formula  symmetry  functional  unit cell volume (20 atoms) [Å³]
Y4S4TeSe  C2/m  PET-MAD-S 1.6 (machine-learned potential)  581.1